Computed values

rhombohedral Ca4Ga2Al (R-3m) / r2SCAN / states at the Fermi level: 0.37 per eV per atom
Ba2AgZn3 (Fmmm) / r2SCAN / states at the Fermi level: 0.62 per eV per atom
tetragonal Zr4NiRu (I422) / r2SCAN / states at the Fermi level: 1.29 per eV per atom
Ba3LaZn4 (P4/mmm) / r2SCAN / states at the Fermi level: 0.63 per eV per atom
hexagonal TbGa2 (P6/mmm) / r2SCAN / states at the Fermi level: 0.36 per eV per atom
orthorhombic Sr4InAl3 (Pmm2) / r2SCAN / states at the Fermi level: 0.75 per eV per atom
TmV6Sn6 (P6/mmm) / r2SCAN / states at the Fermi level: 0.30 per eV per atom
tetragonal CrIrPd2 (P4/mmm) / r2SCAN / states at the Fermi level: 1.08 per eV per atom
Nb2Mo4Ge3C3 (C2/c) / r2SCAN / states at the Fermi level: 0.59 per eV per atom
La5Cu2Al (I4/mcm) / r2SCAN / states at the Fermi level: 1.07 per eV per atom
tetragonal Sr2Ag3Zn5 (P-4m2) / r2SCAN / states at the Fermi level: 0.43 per eV per atom
hexagonal Ba10Ge7O3 (P-6m2) / r2SCAN / states at the Fermi level: 0.37 per eV per atom
YScNiCu (Amm2) / r2SCAN / states at the Fermi level: 0.63 per eV per atom
orthorhombic TbPdGe (Imm2) / r2SCAN / states at the Fermi level: 0.37 per eV per atom
rhombohedral V2Mn3CoGa2 (R3m) / r2SCAN / states at the Fermi level: 0.45 per eV per atom